We ran r2SCAN on Ba1 Ge1 O2 S1 [Cmcm] and found that its calculated band gap is 3.40 eV.
When AuCl3 [P21/c] is calculated with PBE0@PBE, the calculated band gap is 3.16 eV.
We ran r2SCAN on Bi1 O5 Sc3 Se1 [P2_1/m] and found that its calculated band gap is 2.26 eV.